DFT results

Compound & Space group & Case & Method & Remark & Result \\
\hline
Rb2LiMnCl5 & Cmc21 & - & r2SCAN+U+rVV10 & - & average QTAIM charge of Rb 0.86 e; average QTAIM charge of Li 0.91 e; average QTAIM charge of Mn 1.42 e; average QTAIM charge of Cl -0.81 e \\
Sc2TeS2 & Immm & - & DFT (r2SCAN) & - & shear modulus 33 GPa; modulus of elasticity in tension 83 GPa \\
parakeldyshite (Na$_{2}$ZrSi$_{2}$O$_{7}$) & - & hole transport & HSE06 with spin–orbit coupling & - & maximum power factor per unit relaxation time (PF/τ) at 300 K 8.7 ×10¹⁰ W/(m K² s); maximum power factor per unit relaxation time (PF/τ) at 600 K 14 ×10¹⁰ W/(m K² s) \\
Ag$_{4}$Zn & I4/m & - & DFT (r2SCAN) & - & average QTAIM charge of Ag -0.08 e; average QTAIM charge of Zn 0.33 e \\
CoPt$_{4}$Ni$_{3}$ & I4/mmm & - & optPBE-vdW & - & near-Fermi-level density of states (DOS, window half-width ≈ 0.2 eV) 1.410 states/eV per atom; electron spin polarization in an energy window around E$_{F}$ -56.39 %; largest local magnetic moment (spin contribution) 1.854 μB \\
Ba2LaLuAl2O8 & P21 & - & DFT (r2SCAN) & - & mass density 6.43 g/cm³; decomposition energy ΔE$_{d}$ (compound minus competing phases) 65 meV/atom; E$_{coh}$ per atom 6.39 eV per atom \\
NaAlTe$_{2}$(110) & I4/mcm & - & r2SCAN+rVV10 & may be polar & surface energy per unit area 0.8 J m-2 \\
CuGaSnSe$_{4}$ & I$\bar{4}$ & at 600 K & r2SCAN+rVV10 & - & frequency at 50% cumulative lattice thermal conductivity 35 cm^-1; frequency at 90% cumulative lattice thermal conductivity 61 cm^-1 \\